| crystal | symmetry | system | functional | remark | result |
|---|---|---|---|---|---|
| K-terminated cubic perovskite-type KMgF3 (001) with a NiAl (110) overlayer | - | - | r2SCAN+rVV10 with HSE06 band edges | the interface didn't stay intact | φBn 3.85 eV |
| ZnAgSr2 | P4/mmm, tetragonal | - | r2SCAN+SOC | - | V/N 29.4 Å^3/atom |
| VRh3Ge2 | Imma | - | DFT-r2SCAN | - | E_form -0.47 eV/atom |
| Fe4N3 | I4/mmm, tetragonal | moments aligned ferromagnetically | DFT-HSE06 | - | computed bandgap energy 0.00 eV |
| PbSi4C | Imm2, orthorhombic | -3.6% [010] uniaxial strain, lateral dimensions fixed | DFT-r2SCAN | - | frequency of the lowest Γ-point optical mode (negative values denote imaginary frequencies) 67.07 cm⁻¹ |
| LiRhC2O6 | R-3, rhombohedral | - | r2SCAN + spin-orbit coupling | - | spin splitting ΔEVB 0.00 meV; valence-band spin-splitting coefficient α 0.00 eV Å; CB spin splitting 0.00 meV; spin-splitting coefficient αCB 0.00 eV Å |
| AuCoRb2O4 | Amm2, orthorhombic | - | r2SCAN+U shifted to the HSE06 gap | - | refractive index for 589 nm light polarised parallel to the a-axis 2.13; nb(589 nm) 1.60; index of refraction along c at a wavelength of 589 nm 1.90 |
| Rb4LiCd3F12 | Im-3m | - | DFT-r2SCAN | - | unscreened plasma energy of the conduction electrons 1.18 eV; position of the lowest plasmon resonance 0.81 eV; width of the transparency window above the plasmon 0.00 eV; solar-weighted absorptance of an optically thick sample 90 %; daylight transmission at 10 nm thickness 96 %; mean imaginary part of the interband dielectric function from 800 to 2500 nm 0.93 |
| chromium gallium carbide (11-20) surface | R-3m, rhombohedral | 8.5 Å slab | DFT-r2SCAN | - | total magnetic moment per atom 0.84 μB/atom |
| PbSnGe2Si8 | P1, triclinic | (010)-plane biaxial strain: +2.4%, cell clamped out of plane | DFT-r2SCAN | - | frequency of the lowest Γ-point optical mode (negative values denote imaginary frequencies) 63.84 cm⁻¹ |
| RuYKH6 | F-43m, cubic | Ba_K, 1 out of 8 | DFT (LDA) | doubtful: it includes the strain energy of another functional's geometry | substitution energy E_sub -0.24 eV |
| gadolinium disilicate | P2_1/c, monoclinic | - | DFT-r2SCAN | - | Pugh's ductility index (B/G) 2.30; longitudinal acoustic velocity 6.30 km/s; transverse acoustic velocity 3.30 km/s; Debye velocity 3.69 km/s; T_Debye 464 K; minimum lattice contribution to the thermal conductivity 1.3 W/(m K) |
| TaBa2O3N | Cmcm, orthorhombic | - | DFT-r2SCAN | has imaginary modes; without LO-TO splitting | highest Γ-point phonon frequency 929 cm⁻¹ |
| BaAu2S4O16 | C2/m, monoclinic | temperature: 300 K | DFT-r2SCAN | - | cubic anharmonic force as a percentage of the harmonic force at classical thermal displacements 13 |
| YLaB8 | P4_2/mnm, tetragonal | plane: (0 0 1), along: 1 0 0 | DFT-r2SCAN | - | theoretical shear strength of the (001) planes in the a direction 18.8 GPa; shear strain at maximum shear stress 30 % |
| indium sesquioxide | Pnma, orthorhombic | - | r2SCAN + spin-orbit coupling | The undoped crystal's own electrons and holes change the coefficient by 10 μV/K or more up to 10¹⁸ per cm³ at 600 K and up to 10¹⁹ at 900 K, and the second set's often at heavier doping and lower temperature too. Those values, of which some even have their sign reversed, hang on the gap, and on giving electrons and holes the same relaxation time. r2SCAN usually makes a gap too narrow. HSE06 gives these bands a gap of 1.68 eV | σa/τ (undoped, 600 K) 0.0025 ×10¹⁸ per Ω m s; σa/τ (undoped, 900 K) 0.092 ×10¹⁸ per Ω m s; intrinsic b-axis conductivity normalised by the relaxation time τ at 600 K 0.0022 ×10¹⁸ per Ω m s; intrinsic b-axis conductivity normalised by the relaxation time τ at 900 K 0.083 ×10¹⁸ per Ω m s; undoped conductivity σ along lattice vector c divided by scattering time τ at 600 K 0.0021 ×10¹⁸ per Ω m s; undoped conductivity σ along lattice vector c divided by scattering time τ at 900 K 0.078 ×10¹⁸ per Ω m s |